CaLa4As5 (space group Immm, orthorhombic) was studied in r2SCAN+rVV10 (remark: metallic, and in good metals electrons carry most of the heat), where its bulk over shear modulus equals 2.13, its longitudinal sound speed equals 4.38 km/s, its transverse sound speed equals 2.35 km/s, its mean sound speed equals 2.62 km/s, its Debye temperature equals 254 K and its minimum lattice thermal conductivity equals 0.53 W/(m K).